1. MnV2F12 (manganese vanadium fluoride) (space group R-3): r²SCAN+U+rVV10 unit cell volume (hexagonal axes, 45 atoms) 551.7 Å³
2. LaAuAs (lanthanum gold arsenide) (space group I41md): HISS unit cell volume 286.1 Å³, number of atoms in the cell 12
3. Fe-Ir compound Fe5Ir (space group Cmmm): N12 unit cell volume 141.3 Å³, number of atoms in the cell 12
4. CaMn2Nb3O9 (calcium manganese niobium oxide) (space group P3c1): r2SCAN unit cell volume (Z = 2) 356.1 Å³
5. UHf3N4 (uranium hafnium nitride) (space group R-3m): r2SCAN unit cell volume (hexagonal axes) 295.7 Å³, number of formula units Z 3, volume per atom 12.32 Å³
6. Ba6Bi2O11 (barium bismuth oxide) (space group P1): r2SCAN unit cell volume 368.6 Å³, number of formula units Z 1, volume per atom 19.40 Å³
7. SrIn2O4 (space group Pnma): vdW-DF-cx unit cell volume (28 atoms) 371.6 Å³
8. BaNiSb (barium nickel antimonide) (space group P-6m2): r²SCAN+rVV10 unit cell volume 82.80 Å³, number of formula units Z 1
9. rocksalt argentous fluoride (space group Fm-3m): rVV10 unit cell volume (Z = 4) 123.4 Å³
10. hcp iridium: GFN1-xTB (tight binding) unit cell volume (2 atoms) 30.87 Å³
11. Pd6In2Si (palladium indium silicide) (space group P-62m): r2SCAN unit cell volume (9 atoms) 144.3 Å³, volume per atom 16.03 Å³
12. ScIn4N5 (scandium indium nitride) (space group I-4m2): PET-OMat-S+D3(BJ) (machine-learned potential) unit cell volume 309.2 Å³, number of formula units Z 2, volume per atom 15.46 Å³
13. V-Co-Os compound VCoOs (space group P63/mmc): r2SCAN unit cell volume 73.86 Å³, number of atoms in the cell 6, volume per atom 12.31 Å³
14. hcp metallic silver: MACE-MPA-0 (machine-learned potential) unit cell volume (2 atoms) 36.05 Å³
15. Sr3W2O9 (strontium tungsten oxide) (space group R-3m): r2SCAN unit cell volume (hexagonal axes, 42 atoms) 539.3 Å³
16. Hf2Nb2C2PN (space group I4/mmm): r2SCAN unit cell volume 207.5 Å³, number of formula units Z 2
17. NaSr2Pd3Zn2 (space group Cmcm): r2SCAN unit cell volume (32 atoms) 717.8 Å³, volume per atom 22.43 Å³
18. ordered chalcopyrite zinc tin diphosphide: PET-OMat-S+D3(BJ) (machine-learned potential) unit cell volume (Z = 4) 357.5 Å³
19. NdScTe3 (neodymium scandium telluride) (space group Pnma): r²SCAN+rVV10 unit cell volume 606.4 Å³, number of formula units Z 4, volume per atom 30.32 Å³
20. half-Heusler VFeSb: r2SCAN unit cell volume (12 atoms) 200.9 Å³
21. cotunnite (PbCl2) (space group Pnma): PBEsol unit cell volume (Z = 4) 305.2 Å³
22. BaGa2PbO6 (barium gallium lead oxide) (space group R-3): LDA unit cell volume (hexagonal axes, Z = 3) 454.5 Å³, volume per atom 15.15 Å³
23. Tb-Cu-Al compound TbCuAl (space group P-62m): r2SCAN unit cell volume (9 atoms) 171.1 Å³
24. RhPdCu2Sn8Sb4 (space group I4/mmm): r2SCAN unit cell volume 766.1 Å³, number of formula units Z 2